At the G₀W₀@r2SCAN level, AgCr3O8 (space group No. 12) (start: r²SCAN) shows an Eg (G0W0/r2SCAN) of 2.17 eV, a minimum direct quasiparticle gap within a single spin channel (G_0W_0, r²SCAN starting point) of 2.19 eV, an energy separation between spin-up and spin-down conduction band edges from one-shot GW on r2SCAN of 0.00 eV and a VBM spin splitting from G0W0 with an r2SCAN starting point of 0.00 eV.
According to G₀W₀@r2SCAN, SrPbLaFeO6 (space group No. 4) (start: r²SCAN) has an Eg (G0W0/r2SCAN) of 2.10 eV, a minimum direct quasiparticle gap within a single spin channel (G_0W_0, r²SCAN starting point) of 2.26 eV, an energy separation between spin-up and spin-down conduction band edges from one-shot GW on r2SCAN of 0.00 eV and a VBM spin splitting from G0W0 with an r2SCAN starting point of 0.00 eV.